{"formula": "Re2B", "sg": "P63/mmc, #194", "case": "(10-10) surface plane", "xc": "DFT-r2SCAN", "work function [eV]": 5.1}
{"formula": "Gd2CoGe2", "sg": "C2/m, #12", "case": "(001) surface plane, Gd-terminated, with Ge beneath", "xc": "DFT-r2SCAN", "work function [eV]": 2.9}
{"formula": "Rb3Au3Zn4", "sg": "P-3m1, #164", "case": "(10-12) surface plane", "xc": "DFT-r2SCAN", "work function [eV]": 3.0}
{"formula": "NbSn2", "sg": "I4/mmm", "case": "(100) surface, 5.4 Å film", "xc": "HSEsol", "work function [eV]": 4.5}